crystal	space group	method	oxygen 2p occupation number per atom	mean energy of the filled oxygen 2p states measured from the valence band edge [eV]
In4B6O15	R3, No. 146	DFT (r2SCAN)	4.9	-2.78
CuCoV4O12	P1, No. 1	r²SCAN+U	4.8	-3.15